Simulation summary

DFT-r2SCAN predicts that hexagonal YAg₂Ga in P6₃/mmc has a width of the hyperbolic region of 0.00 eV and a mean interband ε″ (800–2500 nm) of 26. DFT-r2SCAN gives monoclinic Au₅Sn₇ in C2/m a width of the hyperbolic region of 0.00 eV and a mean interband ε″ (800–2500 nm) of 87. DFT-r2SCAN gives Er5Tl3 in I4/mcm a width of the hyperbolic region of 0.00 eV and a mean interband ε″ (800–2500 nm) of 39. DFT-r2SCAN predicts that orthorhombic CaLa₃Ru in Pmmm has a width of the hyperbolic region of 0.00 eV and a mean interband ε″ (800–2500 nm) of 35. DFT-r2SCAN predicts that orthorhombic Sr₂Pt₂Al in Immm has a width of the hyperbolic region of 0.00 eV and a mean interband ε″ (800–2500 nm) of 29. DFT-r2SCAN gives tetragonal Y₃Mg₂Ag in P4/mmm a width of the hyperbolic region of 0.00 eV and a mean interband ε″ (800–2500 nm) of 26. DFT-r2SCAN predicts that tetragonal LaAg₄Al₂ in I4/mmm has a width of the hyperbolic region of 0.00 eV and a mean interband ε″ (800–2500 nm) of 30. r²SCAN+rVV10 gives trigonal InHfTe₂ in P3̄m1 a width of the hyperbolic region of 0.00 eV and a mean interband ε″ (800–2500 nm) of 12. DFT-r2SCAN gives tetragonal ordered V₂W₀.₅Mo₂.₅ in P4/mmm a width of the hyperbolic region of 0.00 eV and a mean interband ε″ (800–2500 nm) of 35. DFT-r2SCAN gives monoclinic NiCu₅ in C2/m a width of the hyperbolic region of 0.00 eV and a mean interband ε″ (800–2500 nm) of 22. DFT-r2SCAN gives Ni7Ge2Si in I4/mmm a width of the hyperbolic region of 0.00 eV and a mean interband ε″ (800–2500 nm) of 46. DFT-r2SCAN predicts that MgAu4Zn2Ga in R-3m has a width of the hyperbolic region of 0.00 eV and a mean interband ε″ (800–2500 nm) of 38. DFT-r2SCAN predicts that orthorhombic Sr₂NiPtIn₄ in Amm2 has a width of the hyperbolic region of 0.00 eV and a mean interband ε″ (800–2500 nm) of 31. DFT-r2SCAN gives hexagonal InTi₄N₃ in P6₃/mmc a width of the hyperbolic region of 0.00 eV and a mean interband ε″ (800–2500 nm) of 49. DFT-r2SCAN gives tetragonal Y₂Ir₃ZnGe₄ in P4̄m2 a width of the hyperbolic region of 0.00 eV and a mean interband ε″ (800–2500 nm) of 37. DFT-r2SCAN gives monoclinic Pd₅ZnAl₆ in P2/m a width of the hyperbolic region of 0.00 eV and a mean interband ε″ (800–2500 nm) of 18.